Simulation summary

GGA-PBE run on H–Si–NH–Si–Cl dimers finished: steric and strain contribution to the energy = 0.14 eV per dimer, ionization potential (IP) = 4.63 eV
GGA-PBE run on surface with H3C–Si(O)(O)–O–Si–SH dimers under +1% strain finished: steric and strain contribution to the energy = 0.59 eV per dimer
GGA-PBE run on H3C–Si–Si–H dimer with O inserted into the dimer bond (+1.5% applied strain) finished: steric and strain contribution to the energy = 0.17 eV per dimer, ionization potential (IP) = 4.32 eV
GGA-PBE run on surface of H3CO–Si–CH2–Si–NH2 dimer units finished: steric and strain contribution to the energy = 0.58 eV per dimer, ionization potential (IP) = 3.51 eV
GGA-PBE run on HCC–Si–O–Si–H dimers at −1% strain finished: steric and strain contribution to the energy = 0.29 eV per dimer, ionization potential (IP) = 4.11 eV
GGA-PBE run on surface of HCC–Si–CH2–Si–CCH dimer units finished: steric and strain contribution to the energy = 1.22 eV per dimer
GGA-PBE run on Si–Si(O)(O) dimer functionalized with H3CO– on the left and –OH on the right finished: steric and strain contribution to the energy = 0.61 eV per dimer, ionization potential (IP) = 4.09 eV
GGA-PBE run on NC-Si(O)-CH2-Si-H dimer configuration finished: steric and strain contribution to the energy = 1.20 eV per dimer, ionization potential (IP) = 6.29 eV
GGA-PBE run on H3CO–Si–Si(O)–SH dimers at +1% strain finished: steric and strain contribution to the energy = 0.94 eV per dimer, ionization potential (IP) = 4.55 eV
GGA-PBE run on H3C–Si–O–Si(NH)–SH surface dimer under +1% strain finished: steric and strain contribution to the energy = 1.01 eV per dimer
GGA-PBE run on H–Si(O)–CH2–Si–F surface dimer finished: steric and strain contribution to the energy = 1.10 eV per dimer, ionization potential (IP) = 4.73 eV
GGA-PBE run on Si–Si(O) dimer terminated by H3C– (left) and –Cl (right) at a strain of −1% finished: steric and strain contribution to the energy = 1.06 eV per dimer, ionization potential (IP) = 4.87 eV